C11H18N4O5SZn (space group P-1) by r2SCAN+rVV10 => unit cell volume (80 atoms) 721.6 Å³
KBiO2 (space group R-3m) by BLYP => unit cell volume (hexagonal axes, 12 atoms) 224.2 Å³